DFT results

tundrite-(Ce) (Na2Ce2TiSiO6(CO3)2) by r2SCAN+U → magnetic moment per formula unit 2.0 μB
Cd(IO3)2 (P21, #4) by DFT-PBEsol → magnetic moment per formula unit 0.00 μB